{"formula": "trigonal Ti6Mn6Co3Ga2Si", "sg": "P-3m1, No. 164", "case": "double counting: fixed, bands: pbesol, kelvin: 600", "xc": "PBEsol+DMFT at 600 K with a fixed double counting", "magnetic-ion PDOS normalized to the total DOS at the poorer DMFT gap edge (0 when the gap is absent or determined by a wide band) [%]": 0.00, "electronic heat capacity coefficient by DMFT [mJ/(mol K²)]": 101}
{"formula": "orthorhombic SrNi2As4", "sg": "Fddd, No. 70", "xc": "PBEsol+DMFT at 600 K with a fixed double counting", "magnetic-ion PDOS normalized to the total DOS at the poorer DMFT gap edge (0 when the gap is absent or determined by a wide band) [%]": 0.00, "electronic heat capacity coefficient by DMFT [mJ/(mol K²)]": 7.84}
{"formula": "monoclinic Ti5TaC6", "sg": "C2/m, No. 12", "xc": "r2SCAN+DMFT at 600 K with a fixed double counting", "magnetic-ion PDOS normalized to the total DOS at the poorer DMFT gap edge (0 when the gap is absent or determined by a wide band) [%]": 0.00, "electronic heat capacity coefficient by DMFT [mJ/(mol K²)]": 5.4}
{"formula": "hexagonal Ti3Mn5Al", "sg": "P6_3/mcm, No. 193", "case": "double counting: fixed, bands: pbesol, kelvin: 600", "xc": "PBEsol+DMFT at 600 K with a fixed double counting", "magnetic-ion PDOS normalized to the total DOS at the poorer DMFT gap edge (0 when the gap is absent or determined by a wide band) [%]": 0.00, "electronic heat capacity coefficient by DMFT [mJ/(mol K²)]": 35.1}
{"formula": "orthorhombic Ti2V10Ga3Sb", "sg": "Pmmm, No. 47", "case": "double counting: fixed, bands: pbesol, kelvin: 600", "xc": "PBEsol+DMFT at 600 K with a fixed double counting", "magnetic-ion PDOS normalized to the total DOS at the poorer DMFT gap edge (0 when the gap is absent or determined by a wide band) [%]": 0.00, "electronic heat capacity coefficient by DMFT [mJ/(mol K²)]": 109}
{"formula": "hexagonal Zr4Ti3", "sg": "P-6, No. 174", "case": "double counting: fixed, bands: pbesol, kelvin: 600", "xc": "PBEsol+DMFT at 600 K with a fixed double counting", "magnetic-ion PDOS normalized to the total DOS at the poorer DMFT gap edge (0 when the gap is absent or determined by a wide band) [%]": 0.00, "electronic heat capacity coefficient by DMFT [mJ/(mol K²)]": 21.28}
{"formula": "orthorhombic Ti2NbB4", "sg": "Immm, No. 71", "xc": "r2SCAN+DMFT at 600 K with a fixed double counting", "magnetic-ion PDOS normalized to the total DOS at the poorer DMFT gap edge (0 when the gap is absent or determined by a wide band) [%]": 0.00, "electronic heat capacity coefficient by DMFT [mJ/(mol K²)]": 5.18}
{"formula": "rhombohedral ZrTi2Mn3", "sg": "R3m, No. 160", "case": "double counting: fixed, bands: pbesol, kelvin: 600", "xc": "PBEsol+DMFT at 600 K with a fixed double counting", "magnetic-ion PDOS normalized to the total DOS at the poorer DMFT gap edge (0 when the gap is absent or determined by a wide band) [%]": 0.00, "electronic heat capacity coefficient by DMFT [mJ/(mol K²)]": 43.8}
{"formula": "monoclinic Ti6C5", "sg": "C2/m, No. 12", "xc": "PBEsol+DMFT at 600 K with a fixed double counting", "magnetic-ion PDOS normalized to the total DOS at the poorer DMFT gap edge (0 when the gap is absent or determined by a wide band) [%]": 0.00, "electronic heat capacity coefficient by DMFT [mJ/(mol K²)]": 7.93}
{"formula": "tetragonal CoPb2", "sg": "I4/mcm, No. 140", "xc": "PBEsol+DMFT at 600 K with a fixed double counting", "magnetic-ion PDOS normalized to the total DOS at the poorer DMFT gap edge (0 when the gap is absent or determined by a wide band) [%]": 0.00, "electronic heat capacity coefficient by DMFT [mJ/(mol K²)]": 13.26}
{"formula": "Y2Fe3CoGe4", "sg": "P-4m2", "case": "double counting: fixed, bands: r2scan, kelvin: 600", "xc": "r2SCAN+DMFT at 600 K with a fixed double counting", "magnetic-ion PDOS normalized to the total DOS at the poorer DMFT gap edge (0 when the gap is absent or determined by a wide band) [%]": 0.00, "electronic heat capacity coefficient by DMFT [mJ/(mol K²)]": 75}
{"formula": "cubic Ti3Mn", "sg": "Fm-3m, No. 225", "case": "double counting: fixed, bands: r2scan, kelvin: 600", "xc": "r2SCAN+DMFT at 600 K with a fixed double counting", "magnetic-ion PDOS normalized to the total DOS at the poorer DMFT gap edge (0 when the gap is absent or determined by a wide band) [%]": 0.00, "electronic heat capacity coefficient by DMFT [mJ/(mol K²)]": 23.56}